Calculated properties

At the optB86b-vdW level, Tl2In [Immm] shows a conventional cell volume of 170.6 Å³ and a number of atoms in the cell of 6.

At the PBE level, bcc platinum shows a unit cell volume (2 atoms) of 31.77 Å³ and a volume per atom of 15.89 Å³.

According to PET-OMat-S (machine-learned potential), Zr2Pt2SnSi [R3m] has a unit cell volume (hexagonal axes) of 370.2 Å³ and a number of formula units Z of 3.

According to LDA, FePt2Ga [I4/mmm] has a volume of the conventional unit cell of 108.5 Å³ and a number of atoms in the cell of 8.

According to PET-OMat-S (machine-learned potential), TiTaSiGe [Pmmm] has a conventional cell volume (8 atoms) of 127.7 Å³.

According to r2SCAN+rVV10, BaSb2O4 [P-1] has a unit-cell volume (28 atoms) of 491.7 Å³.

According to r2SCAN, RhTi5S10 [P-1] has a unit cell volume (16 atoms) of 288.5 Å³ and a volume per atom of 18.03 Å³.

According to r2SCAN, HgSbAs [P3m1] has a unit-cell volume (3 atoms) of 81.64 Å³ and a volume per atom of 27.21 Å³.

According to MACE-MPA-0 (machine-learned potential), cubic Laves phase ScFe2 has a unit-cell volume of 343.2 Å³ and a number of atoms in the cell of 24.

At the EAM (force field) level, NiCuAl [P3m1] (remark: doubtful: it relaxed to a cell whose proportions differ from the given one's by over 8%) shows a conventional cell volume (3 atoms) of 39.30 Å³.

According to MACE-MPA-0 (machine-learned potential), TiSi5N8 [I-4] has a conventional cell volume (28 atoms) of 288.3 Å³.

At the r2SCAN level, MoTaNbC3 [I4mm] shows a unit cell volume (12 atoms) of 131.1 Å³.